DFT results

Task: estimate the r2SCAN result for PuPt2In7 intermetallic (space group No. 139).
Answer: occupation n_6d per Pu atom 2.7, barycentre of the filled part of the Pu 6d band referenced to the Fermi energy -2.45 eV, occupation n_5f per Pu atom 5.4, barycentre of the filled part of the Pu 5f band referenced to the Fermi energy -0.86 eV, occupation n_5d per Pt atom 9.1 and barycentre of the filled part of the Pt 5d band referenced to the Fermi energy -3.42 eV

Task: estimate the r2SCAN+rVV10 result for C5H8S2 (space group No. 14).
Answer: distance between the nearest carbon and hydrogen atoms 1.09 angstrom, nearest-neighbour C–C distance 1.53 angstrom and distance between the nearest carbon and sulfur atoms 1.84 angstrom

Task: estimate the r2SCAN+rVV10 result for Rb3SbAt (space group No. 12).
Answer: energy above the convex hull 23 meV per atom, ρ 4.06 g/cm^3 and formation energy with SOC -0.868 eV atom⁻¹

Task: estimate the r2SCAN result for lanthanum iron tin carbide (La2Fe2Sn2C) (space group No. 12).
Answer: electronic density of states N(E_F) with SO coupling 0.17 per eV per atom